Simulation summary

Calculations on NiCo2O6 (space group C2/m, #12) with r2SCAN+U yield a net magnetic moment of 0.00 μB/atom. With DFT (r2SCAN), we obtain for LaMnC2 (space group Amm2, #38) a net magnetic moment of 0.58 μB/atom. With DFT (r2SCAN), we obtain for Cs5Ni4O9 (space group Imm2, #44) a net magnetic moment of 0.00 μB/atom. With HSEsol, we obtain for KCaInAs2 (space group I-4m2, #119) a net magnetic moment of 0.00 μB/atom. With DFT (r2SCAN), we obtain for lead oxymolybdate (space group P4mm, #99) a net magnetic moment of 0.00 μB/atom. With r2SCAN+rVV10, we obtain for BaCu2Se2 (space group I4/mcm, #140) a net magnetic moment of 0.00 μB/atom. Calculations on defect chalcopyrite cadmium selenogallate (space group I-4, #82) with hybrid DFT (HSE06) yield a net magnetic moment of 0.00 μB/atom. With DFT (r2SCAN), we obtain for LiRhO2 (space group Fd-3m) a net magnetic moment of 0.00 μB/atom. Calculations on LiTeF5 (space group C2, #5) with DFT (r2SCAN) yield a net magnetic moment of 0.00 μB/atom. Calculations on potassium cuprate(III) (space group Cmcm, #63) with hybrid DFT (HSE06) yield a net magnetic moment of 0.00 μB/atom. Calculations on radium azide (space group P-1, #2) with DFT (r2SCAN) yield a net magnetic moment of 0.00 μB/atom. With DFT (PBE), we obtain for ThBC (space group Cmcm, #63) a net magnetic moment of 0.00 μB/atom.